According to r²SCAN, YNi2Ga (P63/mmc) has an elastic modulus c11 of 207 GPa, an elastic modulus c12 of 95.3 GPa, an elastic modulus c13 of 56.0 GPa, an elastic modulus c33 of 127 GPa and an elastic modulus c44 of 35.0 GPa.
At the r²SCAN level, Hf₃Gd₄O₁₂ (P1̄) shows an elastic modulus c11 of 293 GPa, an elastic modulus c12 of 134 GPa, an elastic modulus c13 of 124 GPa, an elastic modulus c22 of 246 GPa, an elastic modulus c23 of 121 GPa and an elastic modulus c33 of 253 GPa.
At the HSE06 level, ZnAg₂F₄ (Pbam) shows an optical dielectric constant of 2.90, a refraction index of 1.70, an optical anisotropy Δn of 0.013, a reflectance in the transparent region below the gap of 0.068 and a clamped-ion polarisability of 8.51 Å³ per formula unit.
At the r²SCAN level, MnGe (202̄1) (P6₃/mmc) shows a surface energy of 1.35 J m⁻².
At the r²SCAN level, AuPdSc₂ (P4/mmm) shows a compression modulus of 119 GPa.
According to r²SCAN, C₆H₈CdCl₂N₂ (P2₁/m) has an E_g (r2SCAN, no SOC) of 3.49 eV.
At the HSE06 level, Na₂PdSe₂O₈ (P1̄) shows an optical dielectric constant of 2.71, a refraction index of 1.65, an optical anisotropy Δn of 0.235, a reflectance in the transparent region below the gap of 0.060 and a clamped-ion polarisability of 16.8 Å³ per formula unit.
At the MACE-MPA-0 (machine-learned potential) level, Ti2RuAl (Immm) (remark: without LO-TO splitting) shows a highest Γ-point phonon frequency of 253 cm-1.
At the r²SCAN level, GaCo₂Dy₆ (Immm) shows a Fermi-level DOS projected onto Dy 5d orbitals (per eV per Dy atom) of 0.55, a Fermi-level DOS projected onto Co 3d orbitals (per eV per Co atom) of 0.43, a Fermi-level DOS projected onto Ga 4s orbitals (per eV per Ga atom) of 0.029 and a Fermi-level DOS projected onto Ga 4p orbitals (per eV per Ga atom) of 0.27.
According to r²SCAN, TmPd2Ge (Pnma) has an electronic density of states at the Fermi level N(E_F) of 0.29 per eV per atom.
According to r²SCAN, Pt₉MnSb₂ (P4/mmm) has a plasma frequency ω_p of 2.26 eV, an rms Fermi velocity ⟨v_F²⟩^(1/2) of 2.93 ×10⁵ m/s, a ρλ of 31.2 ×10⁻¹⁶ Ω m², a minimum plasma frequency of 1.84 eV, a maximum Drude plasma frequency of 2.44 eV and a product of resistivity and electron mean free path along the most favourable axis of 27.1 ×10⁻¹⁶ Ω m².
According to MACE-MPA-0 (machine-learned potential), V₂Ti₂HfN₅ (I4/mmm) (remark: without LO-TO splitting) has a highest Γ-point phonon frequency of 524 cm-1.
At the HSE06 level, RuAg₃Ca₂O₆ (C2/m) shows an optical dielectric constant of 5.41, a refraction index of 2.33, an optical anisotropy Δn of 0.174, a reflectance in the transparent region below the gap of 0.159 and a clamped-ion polarisability of 25.4 Å³ per formula unit.
At the r2SCAN+rVV10 level, SnMgSb (P2₁/m) shows a calculated band gap of 0.00 eV.
According to r2SCAN+rVV10, BaAsS3 (P21/c) has an rms vibrational amplitude of barium along a single axis at T = 0 K of 0.043 Å, an rms vibrational amplitude of arsenic along a single axis at T = 0 K of 0.042 Å and an rms vibrational amplitude of sulfur along a single axis at T = 0 K of 0.059 Å.
According to r²SCAN, Pt₅NiV₄ (P4/mmm) has a (ρλ)_max (worst transport axis) of 22.5 ×10⁻¹⁶ Ω m² and a degree of spin polarization of the current of 6 %.
According to r²SCAN, CuSeS (P2₁3) has an EFG V_zz (Cu) of 0.53 ×10²¹ V/m², a η of the EFG at Cu of 0.00, a size of the Cu NMR quadrupolar coupling C_Q of 2.84 MHz, a frequency of the uppermost Cu NQR line of 1.42 MHz, an EFG V_zz (Se) of 41.9 ×10²¹ V/m² and a η of the EFG at Se of 0.00.
At the r²SCAN level, Zr₂Si (I4/mcm) (at 300 K) shows a median heat-carrier MFP of 190 nm, a median group velocity v_g of the heat carriers of 3.5 km s⁻¹ and a median relaxation time of heat-carrying phonons of 52 ps.
At the r²SCAN level, Sn₃Pt₂MgBa₂ (Cm) shows a shear elastic modulus of 27.0 GPa, a Young's modulus (Y) of 69.4 GPa, a Poisson's coefficient ν of 0.29, a density ρ of 8.00 g cm⁻³, a bulk modulus of elasticity of 51.6 GPa and a universal anisotropy index A^U of 0.74.
According to r²SCAN, GaPd₂Sr₂ (010) (C2/c) (11.9 Å film) has a near-Fermi-level density of states (DOS, window half-width ≈ 0.2 eV) of 0.522 states/eV per atom.
At the r2SCAN+rVV10 level, BaIBr (Pnma) (at 300 K) shows a cutoff frequency for 50% of the phonon heat transport in 100 nm grains of 41 cm-1 and a cutoff frequency for 90% of the phonon heat transport in 100 nm grains of 85 cm-1.
According to r2SCAN+rVV10, Mo(110) on Ca-ended CaTiO3(010) (orthorhombic perovskite structure) (remark: this method failed a lab check: a work of adhesion's change between two substrates) has a separation work of 1.38 J m⁻², an adhesion energy W_ad (capped at twice the metal's surface energy) of 1.38 J m⁻² and an equilibrium contact angle of 126 °.
According to r2SCAN+U, Cu₃RbO₂ (P3̄m1) has a density ρ of 4.42 g cm⁻³ and a formation energy with respect to competing phases of 0 meV/atom.
At the LDA level, AlSc₂BN₄ (Pm) shows a directional harmonic mean hole mass ⟨1/m_h*⟩⁻¹ of 0.650 m₀.